compound, space group, functional, remark, result
GeS2, P21/c, PET-OMAD-S+D3(BJ) (machine-learned potential), -, cell volume V 260.8 Å³; number of formula units Z 4; volume per atom 21.73 Å³
CuMg2O4Pb, Pmm2, r2SCAN+rVV10, -, cell volume V (8 atoms) 119.4 Å³
Br2GeI2Rb2, I4/mmm, PBEsol, -, cell volume V (14 atoms) 533.3 Å³
GdBrCl, P63mc, r2SCAN+rVV10, -, cell volume V (6 atoms) 167.3 Å³
BBaBiO4, C2/m, PBEsol, -, cell volume V 423.2 Å³; number of formula units Z 4
palmierite-type Ba3Nb2O8, -, SevenNet-l3i5 (machine-learned potential), -, cell volume V (hexagonal axes) 709.7 Å³; number of atoms in the cell 39
CaGeIr2Si, I4mm, PBEsol, -, cell volume V (10 atoms) 170.2 Å³
CdZnTe2, P-4m2, r2SCAN, -, cell volume V (4 atoms) 127.1 Å³
AlGa2MoSc2, C2/m, HSE06, -, cell volume V (12 atoms) 212.0 Å³
tetragonal LaOF, P4/nmm, MACE-MPA-0 (machine-learned potential), -, cell volume V (Z = 2) 98.61 Å³
Al5Se8, P-4, r2SCAN+rVV10, -, cell volume V 321.2 Å³; number of formula units Z 1
AlInO3, R3c, PBE, -, "cell volume V (hexagonal axes, 30 atoms) 317.7 Å³"
HfN8Si5, I-4, PET-OMAD-S (machine-learned potential), -, cell volume V (28 atoms) 294.2 Å³; volume per atom 10.51 Å³
SnSi5Ge3C3, Pm, GFN1-xTB (tight binding), -, cell volume V 205.8 Å³; number of formula units Z 1; volume per atom 17.15 Å³
Hf2PZr, Cmcm, r2SCAN, -, cell volume V (Z = 4) 310.2 Å³
CaTi2O4, Pmmn, r2SCAN+U, -, cell volume V (Z = 4) 350.3 Å³; volume per atom 12.51 Å³
diopside (CaMgO6Si2), C2/c, r2SCAN+rVV10, -, cell volume V 434.7 Å³; number of atoms in the cell 40
NiAs-type NiTe, P63/mmc, PBE, -, cell volume V 75.17 Å³; number of atoms in the cell 4; volume per atom 18.79 Å³
LiAuH2, R-3m, r2SCAN, -, "cell volume V (hexagonal axes, Z = 3) 128.4 Å³"
InLiMg2Te4, I-42m, HSE06+D3, -, cell volume V (16 atoms) 505.9 Å³
BP, P-6m2, LDA, -, cell volume V 61.99 Å³; number of formula units Z 2; volume per atom 15.50 Å³
AsP, R-3m, BEEF-vdW, -, "cell volume V (hexagonal axes, 12 atoms) 262.6 Å³; volume per atom 21.89 Å³"
Mo4S5Se3, P3m1, GFN1-xTB (tight binding), doubtful: it relaxed to a cell whose proportions differ from the given one's by over 8%, cell volume V 224.6 Å³; number of atoms in the cell 12
Ce2Hg3Mg14, R-3m, PBE, -, cell volume V (hexagonal axes) 1333 Å³; number of formula units Z 3
AgAuIn3Sn, Pmm2, r2SCAN+SOC, -, cell volume V 144.5 Å³; number of formula units Z 1
Al3TaW2, Cmmm, OFR2, -, cell volume V (12 atoms) 185.5 Å³; volume per atom 15.46 Å³
GaInNSb, R3m, PW91, -, "cell volume V (hexagonal axes, 12 atoms) 275.6 Å³"
Al7Cu3Ir2Ru2, P4mm, PBE, -, cell volume V (14 atoms) 189.1 Å³
Br5NNa2ORu, Pnma, r2SCAN+rVV10, -, cell volume V 1040 Å³; number of formula units Z 4
AsAuS, Cm, optB88-vdW, -, cell volume V 256.6 Å³; number of formula units Z 4
Co5Ni5Rh, P1, r2SCAN, -, cell volume V (Z = 1) 120.9 Å³
CuLa2MnSi4, Amm2, MACE-MPA-0 (machine-learned potential), -, cell volume V (16 atoms) 305.7 Å³